According to r²SCAN, AgBi2F11 (#72) has an E_hull of 49 meV/atom, a cohesive energy of 3.10 eV atom⁻¹, a Fermi-level density of states of 0.13 per eV per atom, an unrenormalized Sommerfeld coefficient γ0 of 4.2 mJ/(mol K²), a density of 5.56 g/cm3 and an energy of formation including the spin-orbit interaction of -1.798 eV atom⁻¹.